Simulation summary

InAl5Sb6 (space group Pm), -0.5% biaxial strain in the (001) plane
functional: PET-OMAD-S (machine-learned potential)
ΔE vs. the undeformed cell: 0.482 meV atom⁻¹
mean biaxial stress (tension positive): -0.537 GPa

SrSb4O6Br2 (space group No. 139), -0.75% biaxial strain in the (001) plane
functional: r²SCAN+D3(BJ)-ATM
ΔE vs. the undeformed cell: 1.237 meV atom⁻¹
mean biaxial stress (tension positive): -1.483 GPa

SnGe12Si3 (space group No. 156), -1.5% biaxial strain in the (0001) plane
functional: GFN1-xTB (tight binding)
ΔE vs. the undeformed cell: 4.842 meV atom⁻¹
mean biaxial stress (tension positive): -2.136 GPa

W3MoCu2Al10 (space group No. 123), -0.5% biaxial strain in the (001) plane
functional: DFT (PBEsol)
ΔE vs. the undeformed cell: 0.914 meV atom⁻¹
mean biaxial stress (tension positive): -1.965 GPa

MnRu3 (space group No. 59), +2.4% biaxial strain in the (001) plane
functional: PET-OMat-S (machine-learned potential)
ΔE vs. the undeformed cell: 22.01 meV atom⁻¹
mean biaxial stress (tension positive): 10.46 GPa

LiAlSe2 (space group I-42d), -0.8% uniaxial strain along [100]
functional: PET-OMAD-S (machine-learned potential)
ΔE vs. the undeformed cell: 0.150 meV atom⁻¹
uniaxial stress (+ tensile, − compressive): -0.266 GPa

α-CF4, +1% biaxial strain in the (001) plane
functional: rVV10
ΔE vs. the undeformed cell: 0.131 meV atom⁻¹
mean biaxial stress (tension positive): 0.163 GPa

CuBS2 (space group No. 122), +1.12% shear strain between [110] and [001]
functional: DFT (PBEsol)
ΔE vs. the undeformed cell: 0.462 meV atom⁻¹
shear stress τ: 0.958 GPa

TiCo6Ge6 (space group No. 191), -1.5% uniaxial strain along [0001]
functional: PET-OMat-S (machine-learned potential)
ΔE vs. the undeformed cell: 3.296 meV atom⁻¹
uniaxial stress (+ tensile, − compressive): -5.398 GPa

CaCuO2 (space group Cmmm), +1.5% uniaxial strain along [001]
functional: hybrid DFT (HSE06)
ΔE vs. the undeformed cell: 1.608 meV atom⁻¹
uniaxial stress (+ tensile, − compressive): 2.857 GPa

Al4SiC4 (space group P63mc), -3% biaxial strain in the (0001) plane, other dimensions held
functional: PET-OMAD-S+D3(BJ) (machine-learned potential)
ΔE vs. the undeformed cell: 32.79 meV atom⁻¹
mean biaxial stress (tension positive): -17.18 GPa

Co5Ga4Al (space group P4/mmm), +0.75% uniaxial strain along [110]
functional: PET-OMat-S (machine-learned potential)
ΔE vs. the undeformed cell: 0.373 meV atom⁻¹
uniaxial stress (+ tensile, − compressive): 1.373 GPa

TeSe3O (space group No. 1), +4.5% uniaxial strain along [010]
functional: PET-OMAD-S (machine-learned potential)
ΔE vs. the undeformed cell: 3.500 meV atom⁻¹
uniaxial stress (+ tensile, − compressive): 0.971 GPa

SrLaAg2Ga2 (space group No. 164), -1.2% uniaxial strain along [11-20]
functional: PET-OMAD-S (machine-learned potential)
remark: doubtful: it relaxed to a cell whose proportions differ from the given one's by over 8%
ΔE vs. the undeformed cell: 0.814 meV atom⁻¹
uniaxial stress (+ tensile, − compressive): -0.870 GPa

SnCdSSe (space group P2/m), -2.4% biaxial strain in the (001) plane
functional: PET-OMAD-S (machine-learned potential)
ΔE vs. the undeformed cell: 6.887 meV atom⁻¹
mean biaxial stress (tension positive): -2.024 GPa

Cs2ThBr5I (space group No. 107), +0.8% uniaxial strain along [100]
functional: DFT (PBEsol)
ΔE vs. the undeformed cell: 0.101 meV atom⁻¹
uniaxial stress (+ tensile, − compressive): 0.099 GPa

RbKCu4Cl4I2 (space group No. 6), +3% biaxial strain in the (100) plane
functional: PET-OMat-S (machine-learned potential)
ΔE vs. the undeformed cell: 2.304 meV atom⁻¹
mean biaxial stress (tension positive): 0.363 GPa

LiBiS2 (space group No. 166), +1.5% biaxial strain in the (0001) plane
functional: DFT-LDA
ΔE vs. the undeformed cell: 2.922 meV atom⁻¹
mean biaxial stress (tension positive): 1.632 GPa

CaZrSeO6 (space group No. 149), +1.6% biaxial strain in the (11-20) plane
functional: DFT (PBEsol)
ΔE vs. the undeformed cell: 2.691 meV atom⁻¹
mean biaxial stress (tension positive): 2.341 GPa

RbKO2 (space group C2/c), +2.25% uniaxial strain along [001], other dimensions held
functional: DFT (PBEsol)
ΔE vs. the undeformed cell: 1.484 meV atom⁻¹
uniaxial stress (+ tensile, − compressive): 1.044 GPa

Al3AsSb2 (space group No. 119), +3% uniaxial strain along [001], other dimensions held
functional: PET-OMat-S+D3(BJ) (machine-learned potential)
ΔE vs. the undeformed cell: 6.295 meV atom⁻¹
uniaxial stress (+ tensile, − compressive): 2.498 GPa

Ga3BP4 (space group No. 115), +2.25% biaxial strain in the (001) plane
functional: rSCAN
ΔE vs. the undeformed cell: 10.07 meV atom⁻¹
mean biaxial stress (tension positive): 3.826 GPa

Ag2CdGeS4 (space group I-42m), -2% uniaxial strain along [100]
functional: DFT (r2SCAN)
ΔE vs. the undeformed cell: 0.795 meV atom⁻¹
uniaxial stress (+ tensile, − compressive): -0.539 GPa

anti-CdCl2-type Cs2O (space group R-3m), +1.5% biaxial strain in the (0001) plane
functional: r²SCAN+D3(BJ)
ΔE vs. the undeformed cell: 1.103 meV atom⁻¹
mean biaxial stress (tension positive): 0.373 GPa